First-principles data

ScAg$_2$In$_4$ in No. 123, element: Ag, at: R
functional: r2SCAN, harmonic
upper-to-lower edge frequency ratio of the lowest phonon band gap (r2SCAN, 1 if no gap): 1.11
r2SCAN-calculated energy of zero-point motion: 20.3 meV per atom
entropy of lattice vibrations at 298 K at the r2SCAN level: 309.4 J/(mol K)
r²SCAN minimum R-point phonon frequency (negative values denote imaginary frequencies): 46 cm-1
average vibrational frequency of Ag (r2SCAN): 91 cm-1
silver mean force constant ⟨F⟩ calculated with r2SCAN: 62 N/m

DyPaNi$_2$B$_8$ in No. 139
functional: r2SCAN, harmonic
upper-to-lower edge frequency ratio of the lowest phonon band gap (r2SCAN, 1 if no gap): 1.13
r2SCAN-calculated energy of zero-point motion: 87.4 meV per atom
entropy of lattice vibrations at 298 K at the r2SCAN level: 188 J/(mol K)

La$_4$As$_3$Se in No. 65, element: Se
functional: r2SCAN, harmonic
upper-to-lower edge frequency ratio of the lowest phonon band gap (r2SCAN, 1 if no gap): 1
r2SCAN-calculated energy of zero-point motion: 22.9 meV per atom
entropy of lattice vibrations at 298 K at the r2SCAN level: 316.0 J/(mol K)
average vibrational frequency of Se (r2SCAN): 130 cm-1
selenium mean force constant ⟨F⟩ calculated with r2SCAN: 82 N/m
RMS displacement of Se along one axis at 0 K (r2SCAN): 0.0421 Å

Ag$_2$ZnSiO$_4$ in No. 7
functional: r2SCAN, harmonic
upper-to-lower edge frequency ratio of the lowest phonon band gap (r2SCAN, 1 if no gap): 1.02
r2SCAN-calculated energy of zero-point motion: 64.1 meV per atom
entropy of lattice vibrations at 298 K at the r2SCAN level: 212.8 J/(mol K)